Simulation summary

compound, functional, calculated band gap of Si [eV], calculated band gap of Si0.875Sn0.125 [eV]
Si/Si0.875Sn0.125 heterojunction (substrate: Si(001)), HSE06 + SOC, 1.12, 0.600